Computed values

formula & space group & method & remark & result \\
\hline
Ru$_{3}$IrO$_{8}$ (ruthenium iridium oxide) & Immm & r2SCAN & - & magnetic moment 0.50 μB per formula unit \\
intermetallic SrSc$_{2}$Pt$_{3}$ & Pnma & r2SCAN & - & magnetic moment per formula unit 0.00 μB \\
Ne63Cu & Fm-3m & rev-vdW-DF2 & the magnetic order is undecided & total magnetic moment per formula unit 1.00 μB \\
Zn$_{2}$SnSiAs$_{4}$ & I-4 & r2SCAN+rVV10 & - & net magnetic moment 0.00 μB per formula unit \\
Ti4VC4 & C2/m & r2SCAN & - & net moment 0.00 μB/formula unit \\
RbGdRuH6 & F-43m & r2SCAN & - & net magnetic moment 7.00 μB/formula unit \\
Ag$_{2}$AlBO$_{4}$ & I-4 & r2SCAN & - & total spin moment 0.00 μB per formula unit \\
CClF$_{3}$ & R3m & r2SCAN+rVV10 & - & total magnetic moment 0.00 μB/formula unit \\
intermetallic Co$_{4}$Fe$_{3}$Ni & P-4m2 & MS-PBEl & another spin order may be lower & total magnetic moment 15.53 μB per formula unit \\
NiFe$_{2}$Se$_{4}$ (nickel iron selenide) & C2/m & r2SCAN & doubtful; other calculations of this phase find no net moment & net moment 3.82 μB/formula unit \\
intermetallic La$_{5}$Cu$_{2}$Au$_{3}$Al$_{15}$ & I4mm & r2SCAN & - & magnetic moment 0.00 μB/formula unit \\
intermetallic Pr$_{3}$In$_{2}$Sn$_{3}$ & Cmcm & r2SCAN & 4f moments left out & net magnetisation 0.00 μB per formula unit \\
Cs$_{2}$AgScF$_{6}$ (cesium silver scandium fluoride) & Fm-3m & r2SCAN+rVV10 & - & magnetic moment per formula unit 0.00 μB \\
Ce$_{15}$B$_{8}$N$_{25}$ & R-3c & PBEsol & - & magnetic moment 0.00 μB per formula unit \\
intermetallic MnFePtNi$_{9}$ & P4mm & PBEsol & another spin order may be lower & net magnetic moment per f.u. 11.92 μ_B \\
intermetallic Fe$_{3}$Co$_{4}$Al & Im-3m & r2SCAN & - & magnetic moment 14.87 μB per formula unit \\